CsNiP$_{3}$O$_{9}$ (R3) by optB86b-vdW+U (remark: other calculations of this phase find no net moment) → magnetic moment 2.00 μB/formula unit
C$_{34}$H$_{32}$Cl$_{4}$CuN$_{6}$O$_{2}$ (P-1) by r²SCAN+rVV10 → magnetic moment 1.00 μB/formula unit
K$_{2}$MnBr$_{4}$Cl$_{2}$ (C2/m) by r²SCAN+U+rVV10 → magnetic moment 0.00 μB/formula unit
Y$_{2}$TcO$_{5}$ (I4/m) by r²SCAN → magnetic moment 0.00 μB/formula unit
NbV$_{2}$C$_{2}$ (R-3m) by r²SCAN → magnetic moment 0.00 μB/formula unit
CaIrN (P4$_{2}$/mmc) by r²SCAN+rVV10 → magnetic moment 0.00 μB/formula unit
Ag3AsS3 (R3c) by HSE → magnetic moment 0.00 μB/formula unit
CdClF (R-3m) by r²SCAN → magnetic moment 0.00 μB/formula unit
Ni3V2O8 (P-1) by vdW-DF-cx (remark: another spin order may be lower) → magnetic moment 4.00 μB/formula unit
Ca$_{6}$MgO$_{7}$ (R-3m) by r²SCAN → magnetic moment 0.00 μB/formula unit
stannite Cu$_{2}$CoGeSe$_{4}$ by HSE12 → magnetic moment 0.00 μB/formula unit
CsRbO (R-3m) by r²SCAN → magnetic moment 0.00 μB/formula unit